Calculated properties

| Compound | Symmetry | System | Theory | Remark | Result | lab value |
|---|---|---|---|---|---|---|
| Ga1 In1 Zn11 | C2/m | - | r²SCAN | - | EFG tensor eigenvalue V_zz for In 10.7 ×10²¹ V/m²; electric field gradient asymmetry η at the indium nucleus 0.60; magnitude of the In quadrupole coupling constant 200 MHz; position of the highest-frequency peak in the indium NQR spectrum 32.3 MHz; EFG tensor eigenvalue V_zz for Ga 2.90 ×10²¹ V/m²; electric field gradient asymmetry η at the gallium nucleus 0.92 | - |
| SrNiC2 | Amm2 | at 600 K | r²SCAN | - | cubic-to-harmonic force ratio in percent at classical thermal displacements 24; four-phonon percentage of the total scattering rate of heat-carrying phonons 10; tunnelling contribution as a percentage of thermal conductivity 2 | - |
| Co1 Pt3 | Pm-3m | - | LDA | - | average DOS within approximately ±0.2 eV of the Fermi level 1.333 states/eV per atom; average band velocity magnitude at E_F 3.273 10⁵ m/s; spin polarization near E_F -42.24 %; largest local spin magnetic moment μ_spin 1.765 μ_B | ordered moment 1.64 μB (Cu3Au type, for Co, atomically ordered) |
| ZnO | F-43m | +1.2% uniaxial strain along [001] | r²SCAN | - | wavenumber of the lowest-lying optical phonon at the Brillouin zone centre (negative if imaginary) 386.0 1/cm | - |
| Pd1 Pt9 Sb2 | P4/mmm | - | r²SCAN | - | EFG tensor eigenvalue V_zz for Pd -4.69 ×10²¹ V/m²; electric field gradient asymmetry η at the palladium nucleus 0.00; magnitude of the Pd quadrupole coupling constant 74.9 MHz; position of the highest-frequency peak in the palladium NQR spectrum 22.5 MHz; EFG tensor eigenvalue V_zz for Sb -1.49 ×10²¹ V/m²; electric field gradient asymmetry η at the antimony nucleus 0.00 | - |
| Li1 P1 Sr1 | P6_3/mmc | (10-10) surface, top layer Li (out of LiP), then P (out of LiP) and 2 Sr, from the bulk band edges | HSE | - | valence band maximum below the vacuum level 3.3 eV | - |
| α-RhBi2 | - | p-type carriers | r²SCAN + spin-orbit coupling | The undoped crystal's own electrons and holes change the coefficient by 10 μV/K or more up to 10²⁰ per cm³ at 300 K, up to 10²¹ at 600 K and up to 10²¹ at 900 K, and the second set's often at heavier doping and lower temperature too. Those values, of which some even have their sign reversed, hang on the overlap, and on giving electrons and holes the same relaxation time. HSE06 gives these bands no gap | absolute Seebeck coefficient S(T = 600 K) at doping level N = 1e+18 cm⁻³ 0 μV K⁻¹; absolute Seebeck coefficient S(T = 600 K) at doping level N = 1e+19 cm⁻³ 3 μV K⁻¹; absolute Seebeck coefficient S(T = 600 K) at doping level N = 1e+20 cm⁻³ 23 μV K⁻¹; absolute Seebeck coefficient S(T = 600 K) at doping level N = 1e+21 cm⁻³ 80 μV K⁻¹ | - |
| I-42d ZnSnP2(100) on F-43m ZnSe(100), fit 2 | - | - | r²SCAN+rVV10 with HSE06 band edges | not checked against measurements | barrier height for holes going from ZnSnP2 to ZnSe 0.23 eV; barrier height for electrons going from ZnSe to ZnSnP2 -0.40 eV | - |
| rock-salt zirconium(IV) carbide | Fm-3m | neutral Zr vacancy (V_Zr), Zr-rich growth conditions | r²SCAN | - | ΔE_f 8.5 eV | - |
| Bi1 In1 O6 W1 | P-31c | - | r²SCAN + spin-orbit coupling | - | Seebeck coefficient S_c of the undoped material at 900 K 176 μV K⁻¹ | - |
| Ta3W | P4/mmm | (100) surface, ending in TaW over 2 Ta | r²SCAN | - | WF 4.8 eV | - |
| Mn7 Ni1 | Im-3m | - | r²SCAN | - | net magnetic moment μ 3.5 μB/atom | - |